| Crystal | Space group | Functional | Result |
|---|---|---|---|
| FeTeS | Pmn21 | DFT-r2SCAN | one-dimensional rms displacement of Fe atoms at 298 K 0.059 Å; one-dimensional rms displacement of Te atoms at 298 K 0.059 Å; one-dimensional rms displacement of S atoms at 298 K 0.065 Å |
| CaSc3(BO3)4 | R32 | DFT-r2SCAN | one-dimensional rms displacement of Ca atoms at 298 K 0.105 Å; one-dimensional rms displacement of Sc atoms at 298 K 0.076 Å; one-dimensional rms displacement of B atoms at 298 K 0.079 Å; one-dimensional rms displacement of O atoms at 298 K 0.097 Å |
| CaMg14CoO16 | P4/mmm | r2SCAN+U | one-dimensional rms displacement of Ca atoms at 298 K 0.056 Å; one-dimensional rms displacement of Mg atoms at 298 K 0.066 Å; one-dimensional rms displacement of Co atoms at 298 K 0.061 Å; one-dimensional rms displacement of O atoms at 298 K 0.065 Å |
| Ga2TeS4 | I4/m | r2SCAN+rVV10 | one-dimensional rms displacement of Ga atoms at 298 K 0.102 Å; one-dimensional rms displacement of Te atoms at 298 K 0.104 Å; one-dimensional rms displacement of S atoms at 298 K 0.102 Å |
| Ba5Zn2(BO3)4F2 | C2/c | DFT-r2SCAN | one-dimensional rms displacement of Ba atoms at 298 K 0.097 Å; one-dimensional rms displacement of Zn atoms at 298 K 0.096 Å; one-dimensional rms displacement of B atoms at 298 K 0.092 Å; one-dimensional rms displacement of O atoms at 298 K 0.115 Å; one-dimensional rms displacement of F atoms at 298 K 0.119 Å |
| BiCoO(AsO4) | P-1 | r2SCAN+U | one-dimensional rms displacement of Bi atoms at 298 K 0.086 Å; one-dimensional rms displacement of Co atoms at 298 K 0.088 Å; one-dimensional rms displacement of As atoms at 298 K 0.077 Å; one-dimensional rms displacement of O atoms at 298 K 0.100 Å |
| Cr3O4 | I4_1/amd | r2SCAN+U | one-dimensional rms displacement of Cr atoms at 298 K 0.070 Å; one-dimensional rms displacement of O atoms at 298 K 0.069 Å |
| Cd3BeSe4 | P-43m | r2SCAN+rVV10 | one-dimensional rms displacement of Cd atoms at 298 K 0.133 Å; one-dimensional rms displacement of Be atoms at 298 K 0.120 Å; one-dimensional rms displacement of Se atoms at 298 K 0.113 Å |
| SrMn2S4 | Fdd2 | DFT-r2SCAN | one-dimensional rms displacement of Sr atoms at 298 K 0.113 Å; one-dimensional rms displacement of Mn atoms at 298 K 0.104 Å; one-dimensional rms displacement of S atoms at 298 K 0.109 Å |
| BaSrLaWO6 | P-1 | r2SCAN+U | one-dimensional rms displacement of Ba atoms at 298 K 0.092 Å; one-dimensional rms displacement of Sr atoms at 298 K 0.117 Å; one-dimensional rms displacement of La atoms at 298 K 0.077 Å; one-dimensional rms displacement of W atoms at 298 K 0.062 Å; one-dimensional rms displacement of O atoms at 298 K 0.111 Å |
| SmRhO3 | Pnma | DFT-r2SCAN | one-dimensional rms displacement of Sm atoms at 298 K 0.066 Å; one-dimensional rms displacement of Rh atoms at 298 K 0.054 Å; one-dimensional rms displacement of O atoms at 298 K 0.077 Å |
| LaCu3S3 | P-31m | DFT-r2SCAN | one-dimensional rms displacement of La atoms at 298 K 0.084 Å; one-dimensional rms displacement of Cu atoms at 298 K 0.123 Å; one-dimensional rms displacement of S atoms at 298 K 0.091 Å |
| K2Zn4Mn2Si4O15 | Imm2 | r2SCAN+U | one-dimensional rms displacement of K atoms at 298 K 0.133 Å; one-dimensional rms displacement of Zn atoms at 298 K 0.086 Å; one-dimensional rms displacement of Mn atoms at 298 K 0.090 Å; one-dimensional rms displacement of Si atoms at 298 K 0.079 Å; one-dimensional rms displacement of O atoms at 298 K 0.113 Å |
| BaCaMgSbAs | Cmc2_1 | r2SCAN+rVV10 | one-dimensional rms displacement of Ba atoms at 298 K 0.109 Å; one-dimensional rms displacement of Ca atoms at 298 K 0.106 Å; one-dimensional rms displacement of Mg atoms at 298 K 0.107 Å; one-dimensional rms displacement of Sb atoms at 298 K 0.099 Å; one-dimensional rms displacement of As atoms at 298 K 0.094 Å |
| Ba2GaTaO6 | Fm-3m | DFT-r2SCAN | one-dimensional rms displacement of Ba atoms at 298 K 0.069 Å; one-dimensional rms displacement of Ga atoms at 298 K 0.062 Å; one-dimensional rms displacement of Ta atoms at 298 K 0.052 Å; one-dimensional rms displacement of O atoms at 298 K 0.075 Å |
| elpasolite Cs2NaBiF6 | - | DFT-r2SCAN | one-dimensional rms displacement of Cs atoms at 298 K 0.137 Å; one-dimensional rms displacement of Na atoms at 298 K 0.116 Å; one-dimensional rms displacement of Bi atoms at 298 K 0.099 Å; one-dimensional rms displacement of F atoms at 298 K 0.171 Å |
| Ag2Se | Pnma | DFT-r2SCAN | one-dimensional rms displacement of Ag atoms at 298 K 0.159 Å; one-dimensional rms displacement of Se atoms at 298 K 0.128 Å |
| Cs2AgF4 | Cmce | DFT-r2SCAN | one-dimensional rms displacement of Cs atoms at 298 K 0.145 Å; one-dimensional rms displacement of Ag atoms at 298 K 0.111 Å; one-dimensional rms displacement of F atoms at 298 K 0.160 Å |
| BaSb3 | C2/m | r2SCAN+rVV10 | one-dimensional rms displacement of Ba atoms at 298 K 0.117 Å; one-dimensional rms displacement of Sb atoms at 298 K 0.120 Å |